With a dielectric-dependent hybrid with spin–orbit coupling, we obtain for BaHf<sub>0.75</sub>Ge<sub>0.25</sub>O<sub>3</sub>/LaAl<sub>0.5</sub>Y<sub>0.5</sub>O<sub>3</sub>, (001) orientation, at the in-plane lattice constant of BaHf<sub>0.75</sub>Ge<sub>0.25</sub>O<sub>3</sub> (remark: this method failed a lab check: barrier for electrons) a conduction band lineup (LaAl<sub>0.5</sub>Y<sub>0.5</sub>O<sub>3</sub> measured from BaHf<sub>0.75</sub>Ge<sub>0.25</sub>O<sub>3</sub>) of 1.064 eV.
With HSE06 with spin–orbit coupling, we obtain for In0.5Ga0.5As/Al0.5Ga0.5As0.5Sb0.5 on In0.25Al0.75As(001) a conduction band lineup (Al<sub>0.5</sub>Ga<sub>0.5</sub>As<sub>0.5</sub>Sb<sub>0.5</sub> measured from In<sub>0.5</sub>Ga<sub>0.5</sub>As) of 0.838 eV, a valence band lineup (In<sub>0.5</sub>Ga<sub>0.5</sub>As measured from Al<sub>0.5</sub>Ga<sub>0.5</sub>As<sub>0.5</sub>Sb<sub>0.5</sub>) of -0.202 eV, a calculated band gap of In<sub>0.5</sub>Ga<sub>0.5</sub>As of 0.727 eV and a calculated band gap of Al<sub>0.5</sub>Ga<sub>0.5</sub>As<sub>0.5</sub>Sb<sub>0.5</sub> of 1.36 eV.
With HSE06 with spin–orbit coupling, we obtain for ZnSeTe (Te content 31.25%)/In<sub>0.625</sub>Al<sub>0.3125</sub>Ga<sub>0.0625</sub>P, (110) orientation, at the in-plane lattice constant of In<sub>0.625</sub>Ga<sub>0.375</sub>P (remark: this method failed a lab check: barrier for electrons) a conduction band lineup (In<sub>0.625</sub>Al<sub>0.3125</sub>Ga<sub>0.0625</sub>P measured from ZnSe<sub>0.6875</sub>Te<sub>0.3125</sub>) of 0.134 eV.
Calculations on AlAsP (P content 12.5%)/Ge, (110) orientation, at the in-plane lattice constant of GaAs with HSE06 with spin–orbit coupling (remark: this method failed a lab check: barrier for electrons) yield a conduction band lineup (Ge measured from AlAs<sub>0.875</sub>P<sub>0.125</sub>) of 0.034 eV.
Calculations on InAlN (In content 25%)/AlGaN (Al content 81.25%), (0001) orientation, at the in-plane lattice constant of GaN with HSE06 with spin–orbit coupling yield a conduction band lineup (Al<sub>0.8125</sub>Ga<sub>0.1875</sub>N measured from In<sub>0.25</sub>Al<sub>0.75</sub>N) of 0.905 eV, a calculated band gap of In<sub>0.25</sub>Al<sub>0.75</sub>N of 3.569 eV and a calculated band gap of Al<sub>0.8125</sub>Ga<sub>0.1875</sub>N of 4.669 eV.
With HSE06 with spin–orbit coupling, we obtain for CdSeTe (Te content 93.75%)/Hg<sub>0.125</sub>Cd<sub>0.875</sub>S<sub>0.125</sub>Te<sub>0.875</sub>, (001) orientation, at the in-plane lattice constant of CdTe a conduction band lineup (Hg<sub>0.125</sub>Cd<sub>0.875</sub>S<sub>0.125</sub>Te<sub>0.875</sub> measured from CdSe<sub>0.0625</sub>Te<sub>0.9375</sub>) of -0.251 eV, a valence band lineup (CdSe<sub>0.0625</sub>Te<sub>0.9375</sub> measured from Hg<sub>0.125</sub>Cd<sub>0.875</sub>S<sub>0.125</sub>Te<sub>0.875</sub>) of -0.060 eV, a calculated band gap of CdSe<sub>0.0625</sub>Te<sub>0.9375</sub> of 1.199 eV and a calculated band gap of Hg<sub>0.125</sub>Cd<sub>0.875</sub>S<sub>0.125</sub>Te<sub>0.875</sub> of 0.888 eV.
Calculations on KTaO<sub>3</sub>/LaAl<sub>0.75</sub>In<sub>0.25</sub>O<sub>3</sub>, (001) orientation, at the in-plane lattice constant of SrTiO<sub>3</sub> with a dielectric-dependent hybrid with spin–orbit coupling (remark: this method failed a lab check: barrier for electrons) yield a conduction band lineup (LaAl<sub>0.75</sub>In<sub>0.25</sub>O<sub>3</sub> measured from KTaO<sub>3</sub>) of 2.646 eV.
Calculations on Hg<sub>0.5</sub>Mg<sub>0.5</sub>S<sub>0.5</sub>Te<sub>0.5</sub>/InPSb (Sb content 50%), (110) orientation, at the in-plane lattice constant of InP<sub>0.5</sub>Sb<sub>0.5</sub> with HSE06 with spin–orbit coupling (remark: this method failed a lab check: barrier for electrons) yield a conduction band lineup (InP<sub>0.5</sub>Sb<sub>0.5</sub> measured from Hg<sub>0.5</sub>Mg<sub>0.5</sub>S<sub>0.5</sub>Te<sub>0.5</sub>) of -0.027 eV.
Calculations on In<sub>0.875</sub>Ga<sub>0.125</sub>As<sub>0.375</sub>Sb<sub>0.625</sub>/InAsSb (Sb content 50%), (001) orientation, at the in-plane lattice constant of InP<sub>0.3125</sub>Sb<sub>0.6875</sub> with HSE06 with spin–orbit coupling (remark: a layer has next to no gap) yield a conduction band lineup (InAs<sub>0.5</sub>Sb<sub>0.5</sub> measured from In<sub>0.875</sub>Ga<sub>0.125</sub>As<sub>0.375</sub>Sb<sub>0.625</sub>) of 0.003 eV, a valence band lineup (In<sub>0.875</sub>Ga<sub>0.125</sub>As<sub>0.375</sub>Sb<sub>0.625</sub> measured from InAs<sub>0.5</sub>Sb<sub>0.5</sub>) of 0.074 eV, a calculated band gap of In<sub>0.875</sub>Ga<sub>0.125</sub>As<sub>0.375</sub>Sb<sub>0.625</sub> of -0.035 eV and a calculated band gap of InAs<sub>0.5</sub>Sb<sub>0.5</sub> of 0.042 eV.
Calculations on InGaN (In content 12.5%)/AlGaN (Al content 12.5%), (0001) orientation, at the in-plane lattice constant of GaN with HSE06 with spin–orbit coupling yield a conduction band lineup (Al<sub>0.125</sub>Ga<sub>0.875</sub>N measured from In<sub>0.125</sub>Ga<sub>0.875</sub>N) of 0.479 eV, a calculated band gap of In<sub>0.125</sub>Ga<sub>0.875</sub>N of 2.746 eV and a calculated band gap of Al<sub>0.125</sub>Ga<sub>0.875</sub>N of 3.466 eV.
With a dielectric-dependent hybrid with spin–orbit coupling, we obtain for LaYO3/Ba0.5Sr0.5ZrO3 on Ba0.5Sr0.5ZrO3(001) (remark: this method failed a lab check: barrier for electrons) a conduction band lineup (Ba<sub>0.5</sub>Sr<sub>0.5</sub>ZrO<sub>3</sub> measured from LaYO<sub>3</sub>) of -1.69 eV.
With HSE06 with spin–orbit coupling, we obtain for MgSSe (Se content 50%)/In<sub>0.9375</sub>Al<sub>0.0625</sub>As<sub>0.5</sub>P<sub>0.5</sub>, (110) orientation, at the in-plane lattice constant of InP (remark: this method failed a lab check: barrier for electrons) a conduction band lineup (In<sub>0.9375</sub>Al<sub>0.0625</sub>As<sub>0.5</sub>P<sub>0.5</sub> measured from MgS<sub>0.5</sub>Se<sub>0.5</sub>) of -0.828 eV.